Simulation summary

- MoCu3Co2 (P-6m2): MACE-MPA-0 (machine-learned potential) unit cell volume 73.99 Å³, number of atoms in the cell 6
- Tm2AlTe (Cmcm): r²SCAN unit cell volume 414.2 Å³, number of formula units Z 4
- iron(II,III) sulfide (Fe3S4) (R-3m, No. 166): rVV10 unit cell volume (hexagonal axes) 318.2 Å³, number of atoms in the cell 21, volume per atom 15.15 Å³
- In2Al4O9 (indium aluminum oxide) (P-3c1, No. 165): r²SCAN unit cell volume 294.9 Å³, number of atoms in the cell 30
- Hf4ZnC2As (P-6m2, No. 187): r²SCAN unit cell volume 128.4 Å³, number of atoms in the cell 8
- Bi4Te5Se (R3m, No. 160): GFN1-xTB (tight binding) unit cell volume (hexagonal axes) 898.2 Å³, number of formula units Z 3, volume per atom 29.94 Å³
- PdSnSe4 (palladium tin selenide) (C2/m, No. 12): vdW-DF2 unit cell volume 322.0 Å³, number of atoms in the cell 12, volume per atom 26.84 Å³
- Cs3RbGd4Se8 (R-3m): PET-OMat-S (machine-learned potential) unit cell volume (hexagonal axes) 1605 Å³, number of formula units Z 3